| crystal | space group | functional | calculated band gap Eg [eV] |
|---|---|---|---|
| MgHg3ZnS5 | R3m, no. 160 | HSE06 | 1.08 |